[optB86b-vdW] L12 Rh3Sc: unit cell volume = 59.12 Å³, number of formula units Z = 1
[MS0] hexagonal TiAs [P6_3/mmc]: unit cell volume = 137.0 Å³, number of formula units Z = 4, volume per atom = 17.12 Å³
[optB88-vdW] Heusler SnCuRh2: unit cell volume (16 atoms) = 240.0 Å³
[PET-OMat-S+D3(BJ) (machine-learned potential)] trigonal HgPbTe2 [P3m1]: unit cell volume = 300.4 Å³, number of atoms in the cell = 8, volume per atom = 37.55 Å³
[r²SCAN] tetragonal AuAgZr [I4mm]: unit cell volume = 112.6 Å³, number of formula units Z = 2, volume per atom = 18.76 Å³
[r²SCAN] trigonal Nb3CuS6 [P3m1]: unit cell volume (10 atoms) = 188.2 Å³
[PBE+D3(BJ)] hexagonal ReVMo2S8 [P-6m2]: unit cell volume (Z = 1) = 203.8 Å³
[PBE] hexagonal Ni3Lu7 [P6_3mc]: unit cell volume = 464.4 Å³, number of atoms in the cell = 20
[r²SCAN] trigonal CeLaO2Se [P3m1]: unit cell volume = 101.9 Å³, number of formula units Z = 1
[PBE+D3(BJ)] RbNaO8Br2 [R3m]: unit cell volume (hexagonal axes) = 757.6 Å³, number of formula units Z = 3
[optB88-vdW] Sc4Pt3Zn [P4/mmm]: unit cell volume = 143.2 Å³, number of atoms in the cell = 8
[PET-OMAD-S (machine-learned potential)] monoclinic Au4KRbCs6P4 [Cm]: unit cell volume = 1032 Å³, number of atoms in the cell = 32